First-principles data

compound	symmetry	case	theory	result
Ga<sub>4</sub>As<sub>2</sub>PSb	I-4	-	PET-OMAD-S+D3(BJ) (machine-learned potential)	minimum optical phonon frequency ω<sub>min</sub> at the Γ point (imaginary modes negative) 71.48 cm⁻¹
NiCoZr<sub>2</sub>	P-1	-	r²SCAN	DOS(E<sub>F</sub>) 0.85 per eV per atom
Pd4Pt2Bi	C2/m	-	r²SCAN	interband contribution to ε<sub>2</sub> at 0.5 eV 114; interband contribution to ε<sub>2</sub> at 0.75 eV 95; interband contribution to ε<sub>2</sub> at 1 eV 66; interband contribution to ε<sub>2</sub> at 1.25 eV 39; interband contribution to ε<sub>2</sub> at 1.5 eV 30; interband contribution to ε<sub>2</sub> at 2 eV 21
ZnAuCu<sub>4</sub>	P2<sub>1</sub>/m	-	r²SCAN	zz component of the Zn electric-field-gradient tensor in its principal axis system -0.50 ×10²¹ V/m²; quadrupole asymmetry parameter for zinc 0.35; size of the Zn NMR quadrupolar coupling C<sub>Q</sub> 1.49 MHz; highest-frequency Zn NQR line 0.437 MHz
NbZrBi<sub>3</sub>O<sub>9</sub>	P2<sub>1</sub>	-	r²SCAN	zz component of the Zr electric-field-gradient tensor in its principal axis system 5.72 ×10²¹ V/m²; quadrupole asymmetry parameter for zirconium 0.63; size of the Zr NMR quadrupolar coupling C<sub>Q</sub> 24.4 MHz; highest-frequency Zr NQR line 6.85 MHz; zz component of the Nb electric-field-gradient tensor in its principal axis system 7.03 ×10²¹ V/m²; quadrupole asymmetry parameter for niobium 0.33
ordered Ga<sub>0.25</sub>Al<sub>0.75</sub>As	P-43m	arsenic-on-aluminum antisite defect (As<sub>Al</sub>)	r2SCAN with HSE06 band edges	(2+/+) charge transition level above the VBM 0.62 eV; (2+/+) charge transition level below the CBM 1.28 eV; (+/0) charge transition level above the VBM 1.07 eV; donor ionization energy (+/0) 0.82 eV
CdBeSe2	Pmc21	-	r²SCAN	modulus of rigidity (G) 27.4 GPa; E-modulus 71.7 GPa; Poisson's ratio (μ) 0.31; calculated density 5.18 g/cm^3; bulk modulus −V(∂P/∂V) 61.9 GPa; universal anisotropic index 0.26
Na<sub>8</sub>Sb<sub>2</sub>Po	Immm	-	r2SCAN+rVV10	electron band mass 0.12 mₑ
Hf3Ti3GeSi2	P-62m	-	r²SCAN	density of states at the Fermi level with spin-orbit coupling 0.46 per eV per atom
Sr(OH)<sub>2</sub>·H<sub>2</sub>O	Pmc2<sub>1</sub>	holes	r2SCAN+SOC	Seebeck coefficient at 900 K and a carrier concentration of 1e+18 cm⁻³ 827 uV/K; Seebeck coefficient at 900 K and a carrier concentration of 1e+19 cm⁻³ 629 uV/K; Seebeck coefficient at 900 K and a carrier concentration of 1e+20 cm⁻³ 431 uV/K; Seebeck coefficient at 900 K and a carrier concentration of 1e+21 cm⁻³ 236 uV/K
Ga<sub>3</sub>PdCo<sub>2</sub>	P4/mmm	-	r²SCAN	size of the Pd NMR quadrupolar coupling C<sub>Q</sub> 10.5 MHz; highest-frequency Pd NQR line 3.15 MHz
NbTaLi<sub>2</sub>Se<sub>4</sub>	P-6m2	-	r²SCAN	electron effective mass in the ab plane 0.69 mₑ; electron effective mass along [001] 0.46 mₑ